DFT results

[HSE06] CdHgS2 (Pna21): lattice constant a = 7.241 Å, lattice constant b = 8.354 Å, lattice constant c = 6.808 Å, density = 6.083 g/cm³, mean distance to the nearest neighbour = 2.550 Å, shortest distance between two atoms = 2.546 Å
[r2SCAN] La2PdGa12 (P4/nbm): quadrupole coupling size (Pd) = 8.14 MHz, highest NQR line (Pd) = 2.44 MHz
[r2SCAN+rVV10] Pm-3m ScPd3(111) on Pmc21 AlGaN2(100) [wurtzite (11-20)] (remark: this method failed a lab check: work of separation): work of separation = 2.32 J/m²
[r2SCAN+U] CaLa3Mn4O12 (Pm): magnetic moment = 0.75 μB/atom [experimental value: La0.75Ca0.25MnO3 (alloy, orthorhombic, Pnma): saturation moment per atom = 0.626 μB]
[r2SCAN] ErMn2 (Cmcm): mean Bader basin volume (Er) = 17.8 Å³, mean Bader basin volume (Mn) = 20.3 Å³
[r2SCAN] (0 1 0)-oriented LiGaSiO4 surface (Pna21), Li (out of LiGa) termination above O, SiO2, O, Ga (out of LiGa) and LiGa: computed gap at face = 3.73 eV
[r2SCAN+rVV10] UIrS4 (P2/m): nearest neighbours (Ir–S) = 2.41 Å, nearest neighbours (U–S) = 2.57 Å
[r2SCAN+U+rVV10] CsK2MnBr5 (I4/mcm): distance to the next valence band of its spin = 0.05 eV
[r2SCAN+rVV10] UBr4F (I4/m): electron effective mass = 20.00 m_e
[r2SCAN] ZrCoAl (P-62m): resistivity times mean free path along worst axis = 28.7 ×10⁻¹⁶ Ω m², spin polarisation of current = 6 %
[r2SCAN+rVV10] I4/mcm Co2B (101)/P213 RuSi (110) interface (remark: this method failed a lab check: work of separation): work of separation = 4.56 J/m²
[r2SCAN+rVV10] P42/mnm RuO2 (110)/Fm-3m SnF3 (100) interface (remark: this method failed a lab check: work of separation): work of separation = 0.88 J/m²
[r2SCAN+rVV10] Ge3Si6C5 (R3m): volume = 12.8 Å³/atom
[r2SCAN] TiGe2O6 (C2/c), (100) surface, ending in half a plane of O over Ge, half a plane of O and O, from the bulk band edges: surface electron affinity = 4.53 eV
[r2SCAN+rVV10] CoC4N2H4Cl2 (Cmmm), 2D sheet, N = 2 layers (remark: doubtful): cleavage energy = 0.30 J/m2
[r2SCAN] Li2SrHgF8 (P-1): energy above hull = 63 meV/atom, cohesive energy = 3.54 eV/atom, density = 4.57 g/cm³, formation energy with spin-orbit coupling = -2.511 eV/atom